Task: estimate the r²SCAN result for Li5Sn [Cmcm].
Answer: unit cell volume 429.6 Å³, number of formula units Z 4 and volume per atom 17.90 Å³

Task: estimate the PBEsol result for Ni3AgIn2 [P-6m2, #187].
Answer: unit-cell volume (Z = 1) 97.87 Å³ and volume per atom 16.31 Å³